- Ti9O (Cm): DFT-PBE total spin moment 0.00 μB/formula unit
- Y3Gd2P4 (R-3m): DFT-r2SCAN total spin moment 0.00 μB/formula unit
- FeGaS3 (P63mc): DFT-r2SCAN total spin moment 0.00 μB/formula unit
- GdLaSb (I4/mmm): DFT-r2SCAN total spin moment 9.0 μB/formula unit
- AlGa3 (Pm-3m): DFT-PBEsol total spin moment 0.00 μB/formula unit
- InSr3O (Pm-3m): DFT-PBE total spin moment 0.00 μB/formula unit
- SnBiYO6 (P21/c): r2SCAN+rVV10 total spin moment 0.00 μB/formula unit
- Pd3SrO4 (Pm-3n): DFT-r2SCAN total spin moment 0.00 μB/formula unit